HSE06 + spin-orbit coupling run on ZnIr2Se4 [Fd-3m], electrons finished: thermopower S with 1e+18 carriers/cm³ at 600 K = -615 μV K⁻¹, thermopower S with 1e+19 carriers/cm³ at 600 K = -417 μV K⁻¹, thermopower S with 1e+20 carriers/cm³ at 600 K = -230 μV K⁻¹, thermopower S with 1e+21 carriers/cm³ at 600 K = -103 μV K⁻¹